Calculated properties

1. orthorhombic BiMoO4 (Cmcm, #63): r²SCAN magnetic moment 0.00 μB per formula unit
2. Zr2Nb2In (P4/mmm): r²SCAN net magnetic moment 0.00 μB/formula unit
3. AgHg2GaS4 (I-42m): vdW-DF-cx net magnetic moment 0.00 μB per formula unit
4. hexagonal ScNb3S6 (P6_322, #182): r²SCAN net magnetic moment 0.00 μB/formula unit